DFT results

Formula; Symmetry; Method; Formation energy per atom [eV/atom]
Rb6I2Cl3; C2/m; r2SCAN+rVV10; -1.82
Zn2La5O2; Ima2, #46; r2SCAN+rVV10; -1.47